| formula | space group | theory | remark | cell volume [Å³] | number of atoms in the cell |
|---|---|---|---|---|---|
| orthorhombic Ge2 N2 O1 | Imm2, #44 | MACE-MPA-0 (machine-learned potential) | - | 141.2 | 10 |
| monoclinic Ag1 Ba1 F6 | C2/m, #12 | SevenNet-0 (machine-learned potential) | doubtful | 250.5 | 16 |